| Crystal | Space group | System | Method | Remark | Result |
|---|---|---|---|---|---|
| CsRbHfCl6 | P-31c | - | DFT-HSE06 | - | theoretical lowest direct bandgap 5.66 eV; theoretical Eg^SOC 5.59 eV; theoretical smallest direct gap including spin–orbit coupling (SOC) 5.59 eV |
| L12 Zr3Al | - | - | r²SCAN+D3 | - | elastic stiffness constant C33 158 GPa; elastic stiffness constant C44 82.8 GPa; elastic stiffness constant C66 82.8 GPa |
| Ba5P4 | Cmce | +1.5% biaxial strain in the (001) plane | vdW-DF2 | - | strain energy 3.220 meV per atom; mean in-plane normal stress in the tension-positive convention 1.016 GPa |
| C49 HfSi2 | Cmcm | - | DFT-r2SCAN | - | bulk modulus B 136 GPa |
| BaGe2P2 | P42mc, #105 | C_P | r²SCAN with HSE06 band edges | - | 0–0 transition energy for electron capture starting from charge state 0 0.91 eV; relaxation energy for electron capture in charge state 0 0.40 eV; average phonon energy for electron capture in charge state 0 20 meV; S (Huang–Rhys, lower bound) for e⁻ capture at q = 0 19.4; classical ΔEb for nonradiative electron capture at charge 0 0.16 eV; emission maximum assuming radiative electron capture by a center of charge 0 0.51 eV |
| ZrRhSi3 | Cmmm, #65 | - | DFT-r2SCAN | - | heat of formation -0.69 eV atom⁻¹ |
| Na3CmF8 | I4/mmm, #139 | - | DFT-r2SCAN | - | R at λ = 450 nm 9 %; R at λ = 550 nm 8 %; R at λ = 633 nm 6 %; R at λ = 650 nm 5 % |
| KInCl2F2 | P4/mmm, #123 | - | DFT-r2SCAN | - | me* (∥ ab) 0.55 m_0; electron effective mass along c 0.29 m_0 |
| Ba2ZnO2I2 | C2/m | - | HSEsol | - | theoretical lowest direct bandgap 4.80 eV; ρ 5.54 g/cm3; formation energy ΔEcp relative to the most competing phases 31 meV per atom |
| Rb2TlCaCl5 | P4/mmm | - | r²SCAN+rVV10 shifted to the HSE06 gap | - | ordinary refractive index at 589 nm 1.69; refractive index along the c axis at 589 nm 1.71 |
| Tl3Ce3US8 | R-3m, #166 | - | r²SCAN+rVV10 | - | energy above the convex hull 52 meV per atom; E_coh 5.06 eV atom⁻¹; ρ 5.72 g/cm3; DFT+SOC formation energy -1.643 eV atom⁻¹ |
| Fe5Pt3 | Cmmm | (201) surface | DFT-r2SCAN | - | γ_surf 2.18 J/m2 |
| Mg0.375Zn0.625V2O4 | I41/a, #88 | randomly substituted solid solution | DFT-HSE06 | - | theoretical band gap 2.78 eV |
| DyPSe3S | P-1, #2 | Zr_Dy | r²SCAN+rVV10 with HSE06 band edges | - | unpaired electron count excluding 4f shells at charge +1 0.00; unpaired electron count excluding 4f shells at charge 0 1 |
| WSSe on PdSe2 | - | - | r²SCAN+rVV10 with HSE06 band edges | this method failed a lab check: barrier for holes | valence band offset (PdSe2 relative to WSSe) -0.705 eV |
| BaSrInNbO6 | F-43m, #216 | - | r²SCAN+SOC | - | spin-orbit split-off energy 0.018 eV; SOC-induced valence-band spin splitting 0.00 meV; energy separation of the spin-split conduction bands 0.00 meV |
| SrAg2PbCl6 | R-3, #148 | at 4.5 gigapascals | DFT-HSE06 | - | theoretical band gap 4.32 eV |
| ZnIn2SnP4 | I-42m, #121 | - | MACE-MPA-0 (machine-learned potential) | - | elastic stiffness constant C44 39.33 GPa; Poisson's ratio (Voigt–Reuss–Hill average) 0.313; polycrystalline longitudinal sound velocity 4.897 km s⁻¹; polycrystalline shear wave velocity 2.556 km s⁻¹; Debye temperature ΘD from the average sound velocity 291.0 K |
| RbScO2 | R-3m | - | DFT-HSE06 | - | high-frequency dielectric constant ε∞ 3.54; RI 1.88; birefringence δ 0.098; sub-bandgap reflectance 0.094; αe 6.41 Å³ per formula unit |
| BaZnO2 | Cmcm | (010) surface, ending in O over Ba | DFT-r2SCAN | - | occupied surface-state energy referenced to the valence band top 0.47 eV; half the trace of the surface stress tensor (tensile positive) -0.3 N/m |
| Sr4Ta2O9 | P63/m, #176 | Li_Sr, Wyckoff position 4f (1/3, 2/3, 0.14) | DD-RSH-CAM | - | (+/-) defect level above the top of the valence band 2.41 eV; (+/-) defect level below the bottom of the conduction band 5.21 eV |
| BaSr2Ni | Cmcm, #63 | - | r²SCAN+rVV10 | - | magnitude of e²qQ/h at the Sr site 14.3 MHz; frequency of the uppermost Sr NQR line 2.39 MHz; Ni-site Vzz -4.35 ×10²¹ V/m²; EFG asymmetry (Ni) 0.34; magnitude of e²qQ/h at the Ni site 17.0 MHz; frequency of the uppermost Ni NQR line 8.68 MHz |
| TaAlCu4 | F-43m, #216 | - | PET-OMat-S (machine-learned potential) | without LO-TO splitting | maximum zone-center phonon frequency (no LO-TO splitting) 365 cm-1 |
| Ti5CuGa4 | P4/mmm, #123 | - | DFT-r2SCAN | - | slope of ln(magnetic moment) vs. ln(volume) 1.90; bulk modulus 128 GPa |